Calculated properties

1. C14H10ClNO2 (space group P-1): r²SCAN+rVV10 Bader volume averaged over C sites 10.1 Å^3, Bader volume averaged over H sites 6.3 Å^3, Bader volume averaged over O sites 15.5 Å^3, Bader volume averaged over N sites 10.8 Å^3, Bader volume averaged over Cl sites 28.7 Å^3
2. YCu9Si2 (space group I41/amd): r²SCAN Bader volume averaged over Y sites 15.1 Å^3, Bader volume averaged over Cu sites 12.8 Å^3, Bader volume averaged over Si sites 13.5 Å^3
3. Sc4PtSnO (space group Cmcm): r²SCAN Bader volume averaged over Sc sites 11.6 Å^3, Bader volume averaged over Pt sites 36.9 Å^3, Bader volume averaged over Sn sites 37.8 Å^3, Bader volume averaged over O sites 12.1 Å^3
4. WCo7 (space group Fm-3m): r²SCAN Bader volume averaged over W sites 13.4 Å^3, Bader volume averaged over Co sites 10.8 Å^3
5. BaSrYBiO6 (space group F-43m): r²SCAN Bader volume averaged over Ba sites 23.6 Å^3, Bader volume averaged over Sr sites 18.8 Å^3, Bader volume averaged over Y sites 11.6 Å^3, Bader volume averaged over Bi sites 11.7 Å^3, Bader volume averaged over O sites 15.1 Å^3
6. YNb(PO4)2(SO4) (space group Cc): r²SCAN Bader volume averaged over Y sites 12.8 Å^3, Bader volume averaged over Nb sites 9.2 Å^3, Bader volume averaged over P sites 2.8 Å^3, Bader volume averaged over S sites 3.4 Å^3, Bader volume averaged over O sites 17.0 Å^3
7. C12H24Ca2CoN6O24 (space group P-1): r²SCAN+U+rVV10 Bader volume averaged over Ca sites 11.5 Å^3, Bader volume averaged over Co sites 9.3 Å^3, Bader volume averaged over C sites 7.1 Å^3, Bader volume averaged over O sites 16.5 Å^3, Bader volume averaged over N sites 10.8 Å^3, Bader volume averaged over H sites 2.5 Å^3
8. Cu2P (space group Fm-3m): r²SCAN Bader volume averaged over Cu sites 11.9 Å^3, Bader volume averaged over P sites 16.6 Å^3